First-principles data

With GGA-PBEsol, we obtain for Cu1 Mg1 Rh1 Zr1 [P-42m] a unit cell volume of 257.3 Å³ and a number of formula units Z of 4.
With GGA-PBEsol, we obtain for rutile IrO2 a unit cell volume of 63.06 Å³ and a number of formula units Z of 2.
With r²SCAN, we obtain for Co [Im-3m] a unit cell volume (2 atoms) of 21.94 Å³ and a volume per atom of 10.97 Å³.
Calculations on Co1 Cu2 Ni1 [C2/m] with HSE (remark: doubtful) yield a unit cell volume (8 atoms) of 93.87 Å³.
With HSE, we obtain for Cu6 Hg1 Se8 Ti2 [P-4m2] a unit cell volume (17 atoms) of 386.6 Å³.
Calculations on H4 S3 Sr1 [Pmc2_1] with r2SCAN+rVV10 yield a unit cell volume of 270.9 Å³ and a number of atoms in the cell of 16.
With r²SCAN, we obtain for CrB-type YGe a unit cell volume (Z = 4) of 181.8 Å³.
Calculations on niccolite (NiAs) with PET-MAD-S 1.6 (machine-learned potential) yield a unit cell volume of 56.12 Å³, a number of atoms in the cell of 4 and a volume per atom of 14.03 Å³.
Calculations on O9 Ta2 Ti2 [C2/c] with r²SCAN yield a unit cell volume (Z = 4) of 585.0 Å³.
Calculations on beta-RbCrCl3 [C2/m] with HSE (remark: not the ground state) yield a unit cell volume of 568.3 Å³ and a number of atoms in the cell of 20.
With r²SCAN, we obtain for Sb2 Ta1 [C2/m] a unit cell volume (12 atoms) of 272.9 Å³.
Calculations on Al4 Pd5 Zn1 [P4/mmm] with DFT-LDA yield a unit cell volume of 137.1 Å³ and a number of formula units Z of 1.